* NaBi3O8 (C2/m): r²SCAN+rVV10 net moment per formula unit 0.00 μB
* Ag2RuBr6 (R-3): r²SCAN+rVV10 net moment per formula unit 2.00 μB
* Fe8Al4C (Pmm2): r2SCAN net moment per formula unit 0.00 μB
* VCoP (Pnma): r2SCAN net moment per formula unit 0.00 μB
* Cs3Au(CN)2 (P-3m1): r2SCAN net moment per formula unit 0.00 μB
* TaNiAs (Pnma): LDA net moment per formula unit 0.00 μB
* CrV2CN2 (Fmmm): HSE06 (remark: another spin order may be lower) net moment per formula unit 0.97 μB
* C15 CaRh2: r²SCAN+rVV10 (remark: the magnetic order is undecided) net moment per formula unit 0.44 μB